PBEsol+DMFT at 600 K with a fixed double counting gives Fe2IrSi [F-43m, No. 216] (double counting: fixed, kelvin: 600) a magnetic ions' share of the states at the poorer edge of the gap by DMFT, taken as 0 if there is no gap or a wide band sets it of 0.0 %. PBEsol+DMFT at 600 K predicts that CoMnPdF6 [P312, No. 149] (double counting: following, kelvin: 600) has a magnetic ions' share of the states at the poorer edge of the gap by DMFT, taken as 0 if there is no gap or a wide band sets it of 79 %. PBEsol+DMFT at 600 K with a fixed double counting predicts that NbMnBe [Imma] (double counting: fixed, kelvin: 600) has a magnetic ions' share of the states at the poorer edge of the gap by DMFT, taken as 0 if there is no gap or a wide band sets it of 0.0 % and a mean lasting moment of the Mn atoms by DMFT of 0.5 μB. PBEsol+DMFT at 600 K with a fixed double counting predicts that CsFe4Sb12 [Im-3] (double counting: fixed, kelvin: 600) has a magnetic ions' share of the states at the poorer edge of the gap by DMFT, taken as 0 if there is no gap or a wide band sets it of 0.0 %. PBEsol+DMFT at 600 K gives BeMnF4 [Cmcm, No. 63] (double counting: following, kelvin: 600) a magnetic ions' share of the states at the poorer edge of the gap by DMFT, taken as 0 if there is no gap or a wide band sets it of 0.0 % and a mean lasting moment of the Mn atoms by DMFT of 4.9 μB. PBEsol+DMFT at 600 K with a fixed double counting gives BaCo4S4 [I4/m, No. 87] (double counting: fixed, kelvin: 600) a magnetic ions' share of the states at the poorer edge of the gap by DMFT, taken as 0 if there is no gap or a wide band sets it of 0.0 %. PBEsol+DMFT at 600 K predicts that SrMnHf2O6 [Pmc2_1, No. 26] (double counting: following, kelvin: 600) has a magnetic ions' share of the states at the poorer edge of the gap by DMFT, taken as 0 if there is no gap or a wide band sets it of 6 % and a mean lasting moment of the Mn atoms by DMFT of 4.8 μB. PBEsol+DMFT at 600 K with J = 0.2 eV predicts that KRhO3 [Pm-3m, No. 221] (j: 0.2, double counting: following, kelvin: 600) has a magnetic ions' share of the states at the poorer edge of the gap by DMFT, taken as 0 if there is no gap or a wide band sets it of 0.0 %. PBEsol+DMFT at 600 K with J = 0.44 eV and a fixed double counting predicts that K2CoP2 [Cmcm, No. 63] (j: 0.44, double counting: fixed, kelvin: 600) has a magnetic ions' share of the states at the poorer edge of the gap by DMFT, taken as 0 if there is no gap or a wide band sets it of 0.0 %. PBEsol+DMFT at 600 K predicts that LiCoBO3 [P-1, No. 2] (double counting: following, kelvin: 600) has a magnetic ions' share of the states at the poorer edge of the gap by DMFT, taken as 0 if there is no gap or a wide band sets it of 90 % and a mean lasting moment of the Co atoms by DMFT of 2.9 μB. PBEsol+DMFT at 600 K with a fixed double counting gives Co4H [P-3m1, No. 164] (double counting: fixed, kelvin: 600) a magnetic ions' share of the states at the poorer edge of the gap by DMFT, taken as 0 if there is no gap or a wide band sets it of 0.0 %. PBEsol+DMFT at 600 K predicts that manganese metasilicate clinopyroxene (double counting: following, kelvin: 600) has a magnetic ions' share of the states at the poorer edge of the gap by DMFT, taken as 0 if there is no gap or a wide band sets it of 0.0 % and a mean lasting moment of the Mn atoms by DMFT of 4.9 μB.